{"formula": "Ba2Cd2As2O", "sg": "No. 139", "case": "constrained to the Ba2Mg2As2O lattice", "xc": "DFT (r2SCAN)", "lowest optical phonon frequency at Γ (imaginary shown as negative) [1/cm]": 47.97}
{"formula": "InSbS3", "sg": "Cmc21", "xc": "SevenNet-l3i5+D3(BJ) (machine-learned potential)", "lowest optical phonon frequency at Γ (imaginary shown as negative) [1/cm]": 19.41}